Calculated properties

Na₂Ce₃Br₈ (P1) by r2SCAN+U => unit cell volume (Z = 1) 433.0 Å³, volume per atom 33.31 Å³
Ba₃AgZn₂ (P4/mmm) by r²SCAN => unit cell volume 204.4 Å³, number of formula units Z 1